Calculated properties

Formula  Symmetry  Theory  Result
GaSrGeH  P3m1  r2SCAN  elastic constant (C11) 143 GPa; elastic constant (C12) 31.8 GPa; elastic constant (C13) 21.2 GPa; elastic constant (C33) 73.6 GPa; elastic constant (C44) 41.4 GPa; elastic constant (C14) -15.4 GPa
Na2Mn(SO4)2·2H2O  P21/c  r2SCAN+U  elastic constant (C44) 17.9 GPa; elastic constant (C55) 35.3 GPa; elastic constant (C66) 16.9 GPa; elastic constant (C15) -6.9 GPa; elastic constant (C25) 0.4 GPa; elastic constant (C35) -7.1 GPa
γ-Ti₃O₅  -  r2SCAN+U  elastic constant (C11) 289 GPa; elastic constant (C12) 123 GPa; elastic constant (C13) 155 GPa; elastic constant (C22) 321 GPa; elastic constant (C23) 128 GPa; elastic constant (C33) 308 GPa
SnHgSe  Cmcm  r2SCAN+rVV10  elastic constant (C11) 42.2 GPa; elastic constant (C12) 24.3 GPa; elastic constant (C13) 18.8 GPa; elastic constant (C22) 26.8 GPa; elastic constant (C23) 13.6 GPa; elastic constant (C33) 81.6 GPa
Y2Rh2Al3  C2/m  r2SCAN  elastic constant (C44) 88.2 GPa; elastic constant (C55) 58.5 GPa; elastic constant (C66) 33.1 GPa; elastic constant (C15) -0.3 GPa; elastic constant (C25) -3.8 GPa; elastic constant (C35) 27.8 GPa
Rb₂SBr₆  Fm-3m  r2SCAN+rVV10  elastic constant (C11) 27.1 GPa; elastic constant (C12) 14.0 GPa; elastic constant (C44) 13.2 GPa
V₃CuO₈  Cm  r2SCAN  elastic constant (C46) 1.2 GPa
Mg3Au4Al4  Immm  r2SCAN  elastic constant (C44) 13.8 GPa; elastic constant (C55) 23.3 GPa; elastic constant (C66) 49.9 GPa
V4C2AsP  P-6m2  r2SCAN  elastic constant (C11) 380 GPa; elastic constant (C12) 122 GPa; elastic constant (C13) 162 GPa; elastic constant (C33) 387 GPa; elastic constant (C44) 192 GPa
Al₃Sc₂Y₃O₁₂  Ia-3d  r2SCAN  elastic constant (C11) 303 GPa; elastic constant (C12) 105 GPa; elastic constant (C44) 87.3 GPa
GaZn₂Ir₄Mg  P4/mmm  r2SCAN  elastic constant (C11) 367 GPa; elastic constant (C12) 120 GPa; elastic constant (C13) 160 GPa; elastic constant (C33) 308 GPa; elastic constant (C44) 124 GPa; elastic constant (C66) 80.6 GPa
MgCr2V2S8  Imm2  r2SCAN  elastic constant (C11) 122 GPa; elastic constant (C12) 33.2 GPa; elastic constant (C13) 49.3 GPa; elastic constant (C22) 112 GPa; elastic constant (C23) 51.7 GPa; elastic constant (C33) 96.3 GPa